formula; space group; method; result
monoclinic BaLaInS4; #11; r2SCAN+rVV10; "electron m* at 6° relative to [10−1] 0.51 m_e; effective mass of electrons along the crystallographic b axis 0.62 m_e; electron m* at 7° relative to [101] 0.69 m_e"
rhombohedral YBe3P3; #148; r²SCAN; "me* in the ab plane 0.36 m_e; effective mass of electrons along the crystallographic c axis 1.1 m_e"
monoclinic RbMnF4·H2O; #15; r2SCAN+U; "effective mass of electrons along the crystallographic b axis 8.8 m_e; electron m* at 15° relative to [101] 15 m_e; electron effective mass along [10−1] 36 m_e"
orthorhombic Ni6OF11; #38; r2SCAN+U; "electron effective mass along a 4.4 m_e; effective mass of electrons along the crystallographic b axis 7.4 m_e"